DFT results

Ti5MoGa3 in P63/mcm by r2SCAN => magnetic moment 1.08 μB/formula unit
Ce2Co15Al2 in R-3m by r2SCAN => magnetic moment 21.69 μB/formula unit
CeAl in Cmcm by BEEF-vdW => magnetic moment 0.89 μB/formula unit
SrRu2O4 in I41/amd by r2SCAN => magnetic moment 0.00 μB/formula unit